Calculated properties

chalcopyrite AgAlTe2, free carriers (electrons) | HSE06 + SOC | Seebeck coefficient at room temperature and a carrier concentration of 1e+18 cm⁻³: -248 μV/K | Seebeck coefficient at room temperature and a carrier concentration of 1e+19 cm⁻³: -90 μV/K | Seebeck coefficient at room temperature and a carrier concentration of 1e+20 cm⁻³: -27 μV/K
hexagonal BN, defect pair of a Be-on-B substitution and a C-on-N substitution | HSE06 hybrid DFT | spin magnetic moment in the +1 charge state: 1 μB | spin magnetic moment in the -1 charge state: 1 μB | spin magnetic moment in the -2 charge state: 0 μB
Y2Mo4Cu3C3 [C2/c] | r2SCAN meta-GGA | DOS at the Fermi level: 0.50 per eV per atom
P4/mmm Ba2Nb5O9(001) on R-3m KNdTe2(10-14) | r²SCAN+rVV10 with HSE06 band edges (remark: this method failed a lab check: a barrier's change between two metals on one substrate; 4f levels left out) | n-type Schottky barrier height: 1.08 eV | p-type Schottky barrier height: 0.51 eV